Computed values

formula & space group & theory & result \\
\hline
NiCu2Al & F-43m & PET-MAD-S 1.6 (machine-learned potential) & unit cell volume (16 atoms) 185.9 Å³ \\
Dy2 Ge2 La2 O1 & No. 139 & HSE & unit cell volume (Z = 2) 343.4 Å³; volume per atom 24.53 Å³ \\
Ti4C3N & R-3m & GGA-PBE & unit cell volume (hexagonal axes) 240.8 Å³; number of formula units Z 3 \\
cubic perovskite barium tin oxide & - & PET-OMat-S (machine-learned potential) & unit cell volume (5 atoms) 73.51 Å³ \\
Ge1 Mn1 Te2 & No. 166 & r²SCAN & unit cell volume (hexagonal axes, 12 atoms) 310.8 Å³ \\
AuCu3-type YTl3 & Pm-3m & GGA-PBEsol & unit cell volume 102.2 Å³; number of formula units Z 1; volume per atom 25.56 Å³ \\
B2 Nb1 Ta1 & No. 38 & GGA-PBEsol & unit cell volume 89.18 Å³; number of formula units Z 2 \\
In3AlAsSb3 & R3m & PET-OMat-S (machine-learned potential) & unit cell volume (hexagonal axes) 630.2 Å³; number of atoms in the cell 24 \\